First-principles data

Sr3Ir2In3 (Cmcm, no. 63) by r²SCAN => C11 74.2 GPa, C12 38.2 GPa, C13 55.1 GPa, C22 62.8 GPa, C23 32.8 GPa, C33 89.5 GPa
Sr3Ni4Ir2 (C2/m, no. 12) by r²SCAN => abs(m_spin) on Ni (SOC) 0.26 μB, abs(m_spin) on Ir (SOC) 0.26 μB
V2Pd (P4/nmm), at 4 GPa by PET-OMat-S (machine-learned potential) => wavenumber of the lowest-lying optical phonon at the Brillouin zone centre (negative if imaginary) 88.34 cm^-1
BaPd2Si4 (I4/mmm) by r²SCAN => L* (CIELAB colour) 82, CIE 1976 a* coordinate -1, CIELAB yellow-blue coordinate b* 14, CIELAB chroma C* 14